DFT results

RPBE gives a (01-13) slab of trigonal Ag7Al2 (P-3m1, trigonal) (remark: on (01−13), C next to Ag, O to Ag and Al) a dissociative adsorption barrier of gas-phase CO2 (RPBE) of 1.059 eV, a RPBE energy of CO2 fragments coadsorbed on neighboring sites of 0.76 eV and a transition-state energy ETS for dissociative adsorption of CO2 with the RPBE functional of 1.06 eV.